Simulation summary

## SbTaC2 (P63mc)
r2SCAN+D3(BJ) results
volume of the conventional unit cell (8 atoms): 147.5 Å³
volume per atom: 18.44 Å³

## NaLiTiCoO4 (Cm)
PET-OMat-S (machine-learned potential) results
unit cell volume (16 atoms): 164.6 Å³

## LaTaON2 (P1)
r²SCAN results
conventional cell volume: 532.4 Å³
number of atoms in the cell: 40
volume per atom: 13.31 Å³

## Zr4Co4Sb3P (P-43m)
PET-OMat-S (machine-learned potential) results
cell volume V: 216.4 Å³
number of formula units Z: 1
volume per atom: 18.04 Å³

## Co5Pd (P4/nmm)
r²SCAN results
volume of the conventional unit cell (12 atoms): 140.2 Å³

## CoNi2Si6 (P-3m1)
SCAN results
volume of the unit cell (9 atoms): 113.7 Å³
volume per atom: 12.63 Å³

## AmCl3 (P63/m)
GGA-PBEsol results
unit cell volume: 191.7 Å³
number of formula units Z: 2

## CdZnHg2SeTe3 (Cm)
HISS results
volume of the unit cell (16 atoms): 503.7 Å³